Computed values

Within r²SCAN, MgZrPt (Pnma) is found to have a states at the Fermi level per eV per atom of its element (Zr 4d) of 0.86 and a states at the Fermi level per eV per atom of its element (Pt 5d) of 0.16.
Within r²SCAN, hexagonal LiPdPb intermetallic (P6_3/mmc, no. 194) is found to have a states at the Fermi level per eV per atom of its element (Pd 4d) of 0.22, a states at the Fermi level per eV per atom of its element (Pb 6s) of 0.077 and a states at the Fermi level per eV per atom of its element (Pb 6p) of 0.55.
Within r²SCAN, tetragonal CaMg15In4 intermetallic (P4/mmm, no. 123) is found to have a states at the Fermi level per eV per atom of its element (Ca 3d) of 0.91, a states at the Fermi level per eV per atom of its element (In 5s) of 0.059 and a states at the Fermi level per eV per atom of its element (In 5p) of 0.71.
rhombohedral niobium carbide Nb3C2 (R-3c, no. 167) was studied in r²SCAN, where its states at the Fermi level per eV per atom of its element (Nb 4d) equals 0.76 and its states at the Fermi level per eV per atom of its element (C 2p) equals 0.18.
monoclinic Sc4AsP2S (P2/m, no. 10) was studied in r²SCAN, where its states at the Fermi level per eV per atom of its element (Sc 3d) equals 0.37, its states at the Fermi level per eV per atom of its element (As 4s) equals 0.001, its states at the Fermi level per eV per atom of its element (As 4p) equals 0.069, its states at the Fermi level per eV per atom of its element (P 3p) equals 0.055 and its states at the Fermi level per eV per atom of its element (S 3p) equals 0.045.
Within r²SCAN, tetragonal Mg4ZrAu5 intermetallic (P4/mmm, no. 123) is found to have a states at the Fermi level per eV per atom of its element (Zr 4d) of 0.96 and a states at the Fermi level per eV per atom of its element (Au 5d) of 0.059.
EuAmZrVO6 (Cm) was studied in r2SCAN+U, where its states at the Fermi level per eV per atom of its element (O 2p) equals 0.064.
hexagonal YMgAl intermetallic (P-62m, no. 189) was studied in r²SCAN, where its states at the Fermi level per eV per atom of its element (Y 4d) equals 0.30 and its states at the Fermi level per eV per atom of its element (Al 3p) equals 0.11.
Within r²SCAN, monoclinic Mg2Ag7Sn2 intermetallic (C2/m, no. 12) is found to have a states at the Fermi level per eV per atom of its element (Ag 4d) of 0.040, a states at the Fermi level per eV per atom of its element (Sn 5s) of 0.055 and a states at the Fermi level per eV per atom of its element (Sn 5p) of 0.53.
Cs4AcPa3O12 (Im-3m) was studied in r²SCAN, where its states at the Fermi level per eV per atom of its element (Ac 6d) equals 0.079, its states at the Fermi level per eV per atom of its element (Ac 5f) equals 0.068, its states at the Fermi level per eV per atom of its element (Pa 6d) equals 0.021, its states at the Fermi level per eV per atom of its element (Pa 5f) equals 0.17 and its states at the Fermi level per eV per atom of its element (O 2p) equals 0.61.
Within r²SCAN, hexagonal Mg3PdAu2Ga3 intermetallic (P-62m, no. 189) is found to have a states at the Fermi level per eV per atom of its element (Pd 4d) of 0.20, a states at the Fermi level per eV per atom of its element (Au 5d) of 0.069, a states at the Fermi level per eV per atom of its element (Ga 4s) of 0.090 and a states at the Fermi level per eV per atom of its element (Ga 4p) of 0.55.
Sc5Co2Bi (I4/mcm) was studied in r²SCAN, where its states at the Fermi level per eV per atom of its element (Sc 3d) equals 0.44, its states at the Fermi level per eV per atom of its element (Co 3d) equals 0.29, its states at the Fermi level per eV per atom of its element (Bi 6s) equals 0.005 and its states at the Fermi level per eV per atom of its element (Bi 6p) equals 0.081.
orthorhombic YMn2Al10 intermetallic (Cmcm, no. 63) was studied in r²SCAN, where its states at the Fermi level per eV per atom of its element (Y 4d) equals 0.50, its states at the Fermi level per eV per atom of its element (Mn 3d) equals 0.80 and its states at the Fermi level per eV per atom of its element (Al 3p) equals 0.18.
tetragonal Fe2Rh9Cu intermetallic (P4/mmm, no. 123) was studied in r²SCAN, where its states at the Fermi level per eV per atom of its element (Fe 3d) equals 0.40, its states at the Fermi level per eV per atom of its element (Rh 4d) equals 1.01 and its states at the Fermi level per eV per atom of its element (Cu 3d) equals 0.35.
orthorhombic MnPd3Au2 intermetallic (Cmmm, no. 65) was studied in r²SCAN, where its states at the Fermi level per eV per atom of its element (Mn 3d) equals 0.099, its states at the Fermi level per eV per atom of its element (Pd 4d) equals 0.17 and its states at the Fermi level per eV per atom of its element (Au 5d) equals 0.12.
orthorhombic Mn5Al intermetallic (Cmmm, no. 65) was studied in r²SCAN, where its states at the Fermi level per eV per atom of its element (Mn 3d) equals 0.57 and its states at the Fermi level per eV per atom of its element (Al 3p) equals 0.32.
Within r²SCAN, orthorhombic MgPd2Sn2 intermetallic (Pmmn, no. 59) is found to have a states at the Fermi level per eV per atom of its element (Pd 4d) of 0.17, a states at the Fermi level per eV per atom of its element (Sn 5s) of 0.060 and a states at the Fermi level per eV per atom of its element (Sn 5p) of 0.38.
rhombohedral nickel cobalt palladium telluride NiCo2PdTe6 (R3, no. 146) was studied in r²SCAN, where its states at the Fermi level per eV per atom of its element (Ni 3d) equals 0.60, its states at the Fermi level per eV per atom of its element (Co 3d) equals 0.52, its states at the Fermi level per eV per atom of its element (Pd 4d) equals 0.30, its states at the Fermi level per eV per atom of its element (Te 5s) equals 0.033 and its states at the Fermi level per eV per atom of its element (Te 5p) equals 0.42.
orthorhombic hafnium niobium carbide HfNb3C4 (Cmmm, no. 65) was studied in r²SCAN, where its states at the Fermi level per eV per atom of its element (Hf 5d) equals 0.21, its states at the Fermi level per eV per atom of its element (Nb 4d) equals 0.58 and its states at the Fermi level per eV per atom of its element (C 2p) equals 0.18.
Within r²SCAN, rhombohedral ordered Hf0.25Zr0.75Nb2 (R3m, no. 160) is found to have a states at the Fermi level per eV per atom of its element (Hf 5d) of 1.86, a states at the Fermi level per eV per atom of its element (Zr 4d) of 1.83 and a states at the Fermi level per eV per atom of its element (Nb 4d) of 1.39.
Within r²SCAN, monoclinic lithium chromium vanadium selenide Li3CrV2Se6 (C2/m, no. 12) is found to have a states at the Fermi level per eV per atom of its element (Cr 3d) of 0.053, a states at the Fermi level per eV per atom of its element (V 3d) of 0.97 and a states at the Fermi level per eV per atom of its element (Se 4p) of 0.17.
Within r²SCAN, orthorhombic lanthanum gold nitride La3Au2N (Cmcm, no. 63) is found to have a states at the Fermi level per eV per atom of its element (La 5d) of 0.72, a states at the Fermi level per eV per atom of its element (La 4f) of 0.082, a states at the Fermi level per eV per atom of its element (Au 5d) of 0.048 and a states at the Fermi level per eV per atom of its element (N 2p) of 0.091.
Ba3La3YTe8 (R-3m) was studied in r2SCAN+rVV10, where its states at the Fermi level per eV per atom of its element (Ba 5d) equals 0.47, its states at the Fermi level per eV per atom of its element (La 5d) equals 0.88, its states at the Fermi level per eV per atom of its element (La 4f) equals 0.11, its states at the Fermi level per eV per atom of its element (Y 4d) equals 0.33, its states at the Fermi level per eV per atom of its element (Te 5s) equals 0.002 and its states at the Fermi level per eV per atom of its element (Te 5p) equals 0.043.
Within r²SCAN, AgTaS3 (Cmcm) is found to have a states at the Fermi level per eV per atom of its element (Ag 4d) of 0.006, a states at the Fermi level per eV per atom of its element (Ta 5d) of 0.021 and a states at the Fermi level per eV per atom of its element (S 3p) of 0.009.
Within r²SCAN, monoclinic vanadium tungsten aluminum carbide V2W4Al3C3 (C2/c, no. 15) is found to have a states at the Fermi level per eV per atom of its element (V 3d) of 1.58, a states at the Fermi level per eV per atom of its element (W 5d) of 0.98, a states at the Fermi level per eV per atom of its element (Al 3p) of 0.11 and a states at the Fermi level per eV per atom of its element (C 2p) of 0.063.
Within r²SCAN, Pd9InSn2 (P4/mmm) is found to have a states at the Fermi level per eV per atom of its element (Pd 4d) of 0.54, a states at the Fermi level per eV per atom of its element (In 5s) of 0.21, a states at the Fermi level per eV per atom of its element (In 5p) of 0.19, a states at the Fermi level per eV per atom of its element (Sn 5s) of 0.14 and a states at the Fermi level per eV per atom of its element (Sn 5p) of 0.24.
cubic YAu3 intermetallic (Pm-3n, no. 223) was studied in r²SCAN, where its states at the Fermi level per eV per atom of its element (Y 4d) equals 0.090 and its states at the Fermi level per eV per atom of its element (Au 5d) equals 0.023.
tetragonal calcium titanium palladium antimonide Ca2TiPd3Sb4 (P-4m2, no. 115) was studied in r²SCAN, where its states at the Fermi level per eV per atom of its element (Ca 3d) equals 0.13, its states at the Fermi level per eV per atom of its element (Ti 3d) equals 1.32, its states at the Fermi level per eV per atom of its element (Pd 4d) equals 0.11, its states at the Fermi level per eV per atom of its element (Sb 5s) equals 0.027 and its states at the Fermi level per eV per atom of its element (Sb 5p) equals 0.15.
hexagonal Y3IrAl3SnGe (P-6, no. 174) was studied in r²SCAN, where its states at the Fermi level per eV per atom of its element (Y 4d) equals 0.42, its states at the Fermi level per eV per atom of its element (Ir 5d) equals 0.20, its states at the Fermi level per eV per atom of its element (Al 3p) equals 0.12, its states at the Fermi level per eV per atom of its element (Sn 5s) equals 0.007, its states at the Fermi level per eV per atom of its element (Sn 5p) equals 0.080 and its states at the Fermi level per eV per atom of its element (Ge 4s) equals 0.009.
Within r²SCAN, Mg16Al13 (R3m) is found to have a states at the Fermi level per eV per atom of its element (Al 3p) of 0.30.
Within r²SCAN, tetragonal LaMg2PtGa intermetallic (I4mm, no. 107) is found to have a states at the Fermi level per eV per atom of its element (La 5d) of 0.93, a states at the Fermi level per eV per atom of its element (La 4f) of 0.12, a states at the Fermi level per eV per atom of its element (Pt 5d) of 0.22, a states at the Fermi level per eV per atom of its element (Ga 4s) of 0.042 and a states at the Fermi level per eV per atom of its element (Ga 4p) of 1.04.
Within r²SCAN, tetragonal titanium molybdenum carbide Ti4MoC4 (I4/m, no. 87) is found to have a states at the Fermi level per eV per atom of its element (Ti 3d) of 0.49, a states at the Fermi level per eV per atom of its element (Mo 4d) of 1.13 and a states at the Fermi level per eV per atom of its element (C 2p) of 0.11.